Computed values

| Compound | Symmetry | Method | Result |
|---|---|---|---|
| C11H19ClN2Pd | P-1 | r²SCAN+rVV10 | cell volume (68 atoms) 593.6 Å³ |
| rhombohedral lithium vanadium hydride LiVH3 | #167 | r2SCAN | cell volume (hexagonal axes) 249.3 Å³; number of atoms in the cell 30 |